Simulation summary

## Ca2 Pt3 Sn1 (space group No. 166)
r2SCAN results
ρλ product along the least favorable axis: 18.8 ×10⁻¹⁶ Ω m²

## Ga8 Mg2 Pd1 (space group No. 123)
r2SCAN results
ρλ product along the least favorable axis: 11.7 ×10⁻¹⁶ Ω m²

## YSc2PtGa3Ge2 (space group Amm2)
r2SCAN results
ρλ product along the least favorable axis: 23.8 ×10⁻¹⁶ Ω m²

## Ge2 La1 Pt1 Ru1 (space group No. 129)
r2SCAN results
ρλ product along the least favorable axis: 33.4 ×10⁻¹⁶ Ω m²

## In1 Te2 Ti1 (space group No. 160)
r2SCAN+rVV10 results
ρλ product along the least favorable axis: 176 ×10⁻¹⁶ Ω m²

## Rh4 Sb4 Sr3 (space group No. 71)
r2SCAN results
ρλ product along the least favorable axis: 55.5 ×10⁻¹⁶ Ω m²

## La5 Sn3 Zn1 (space group No. 193)
r2SCAN results
ρλ product along the least favorable axis: 66.3 ×10⁻¹⁶ Ω m²
current spin polarisation P: 54 %

## FeSi (space group C2/m)
r2SCAN results
ρλ product along the least favorable axis: 103 ×10⁻¹⁶ Ω m²

## Ga2 In1 Zn2 (space group No. 139)
r2SCAN results
ρλ product along the least favorable axis: 17.5 ×10⁻¹⁶ Ω m²

## Au1 Pb3 (space group No. 121)
r2SCAN results
ρλ product along the least favorable axis: 25.7 ×10⁻¹⁶ Ω m²

## Au2 In4 Pt1 (space group No. 2)
r2SCAN results
ρλ product along the least favorable axis: 16.7 ×10⁻¹⁶ Ω m²

## Ga2 Mg1 Ru1 (space group No. 14)
r2SCAN results
ρλ product along the least favorable axis: 64.0 ×10⁻¹⁶ Ω m²

## Ga1 Ir1 Ni1 Ti1 (space group No. 119)
r2SCAN results
ρλ product along the least favorable axis: 71.2 ×10⁻¹⁶ Ω m²

## Ag3 Cu4 (space group No. 139)
r2SCAN results
ρλ product along the least favorable axis: 9.54 ×10⁻¹⁶ Ω m²

## In3 N3 Ta2 Ti4 (space group No. 15)
r2SCAN results
ρλ product along the least favorable axis: 32.7 ×10⁻¹⁶ Ω m²

## Rh5B4 (space group P63/mmc)
r2SCAN results
ρλ product along the least favorable axis: 16.2 ×10⁻¹⁶ Ω m²